Computed values

We ran r2SCAN on Zn4Cu8La (space group I4/mmm, #139) and found that its magnitude of the Zn quadrupole coupling constant is 4.35 MHz and its frequency of the uppermost Zn NQR line is 1.27 MHz.
When monolayer ZrS2 stacked on monolayer ZrSe2 is calculated with HSE06 with r2SCAN's spin-orbit shift, the calculated band gap of ZrSe2 is 1.08 eV and the calculated band gap of ZrS2 is 1.98 eV.
When ZnSnMg2O4 (space group P2/m, #10) is calculated with HSE06, the calculated E_gap is 1.27 eV.
When the (10-10) face of Al2Se3O9 (space group P63/m, #176) (outermost layer O, subsurface Se and 2 O, from the bulk band edges) is calculated with HSE06, the surface ionisation energy is 8.96 eV.